Computed values

r2SCAN run on La2OS2 (Pnma), at T = 600 K finished: grain-interior phonon thermal conductivity parallel to a at 100 nm grain size = 0.66 W/(m K), κL along b in a single 100 nm grain = 2.1 W/(m K), κL along c in a single 100 nm grain = 1.0 W/(m K)
r2SCAN+rVV10 run on MgMn3Te4 (P-4m2), at 300 K finished: grain-interior phonon thermal conductivity parallel to a at 100 nm grain size = 3.3 W/(m K), κL along b in a single 100 nm grain = 3.3 W/(m K), κL along c in a single 100 nm grain = 2.9 W/(m K)
r2SCAN+rVV10 run on CrTeS (P3m1), at T = 300 K (remark: metallic, and in good metals electrons carry most of the heat; the lattice part leaves out scattering by electrons, so may be too high) finished: grain-interior phonon thermal conductivity parallel to a at 100 nm grain size = 4.9 W/(m K), κL along b in a single 100 nm grain = 4.9 W/(m K), κL along c in a single 100 nm grain = 0.66 W/(m K)
r2SCAN run on Pt2AlCrO8 (Immm), at T = 300 K (remark: metallic, and in good metals electrons carry most of the heat; the lattice part leaves out scattering by electrons, so may be too high) finished: grain-interior phonon thermal conductivity parallel to a at 100 nm grain size = 36 W/(m K), κL along b in a single 100 nm grain = 18 W/(m K), κL along c in a single 100 nm grain = 13 W/(m K)
r2SCAN run on SrLu2O4 (Pnma), at T = 600 K finished: grain-interior phonon thermal conductivity parallel to a at 100 nm grain size = 1.8 W/(m K), κL along b in a single 100 nm grain = 4.0 W/(m K), κL along c in a single 100 nm grain = 1.7 W/(m K)
r2SCAN run on ScTaO4 (P21/c), at T = 300 K finished: grain-interior phonon thermal conductivity parallel to a at 100 nm grain size = 5.2 W/(m K), κL along b in a single 100 nm grain = 6.2 W/(m K), κL along c in a single 100 nm grain = 8.3 W/(m K)
r2SCAN+rVV10 run on orthorhombic SiP (Cmc21), at T = 600 K finished: grain-interior phonon thermal conductivity parallel to a at 100 nm grain size = 21 W/(m K), κL along b in a single 100 nm grain = 5.4 W/(m K), κL along c in a single 100 nm grain = 0.66 W/(m K)
r2SCAN run on CuMg2AlSe4 (I-42m), at T = 600 K finished: grain-interior phonon thermal conductivity parallel to a at 100 nm grain size = 1.7 W/(m K), κL along b in a single 100 nm grain = 1.7 W/(m K), κL along c in a single 100 nm grain = 1.6 W/(m K)
r2SCAN+rVV10 run on YScSe3 (R3), at T = 600 K finished: grain-interior phonon thermal conductivity parallel to a at 100 nm grain size = 1.4 W/(m K), κL along b in a single 100 nm grain = 1.4 W/(m K), κL along c in a single 100 nm grain = 1.1 W/(m K)
r2SCAN run on In2SnO5 (Cmcm), at T = 300 K finished: grain-interior phonon thermal conductivity parallel to a at 100 nm grain size = 5.4 W/(m K), κL along b in a single 100 nm grain = 3.9 W/(m K), κL along c in a single 100 nm grain = 6.5 W/(m K)
r2SCAN run on GdY3O6 (C2), at T = 300 K finished: grain-interior phonon thermal conductivity parallel to a at 100 nm grain size = 4.4 W/(m K), κL along b in a single 100 nm grain = 4.6 W/(m K), κL along c in a single 100 nm grain = 4.5 W/(m K)
r2SCAN run on FeAl2 (Fddd), at T = 300 K finished: grain-interior phonon thermal conductivity parallel to a at 100 nm grain size = 12 W/(m K), κL along b in a single 100 nm grain = 11 W/(m K), κL along c in a single 100 nm grain = 12 W/(m K)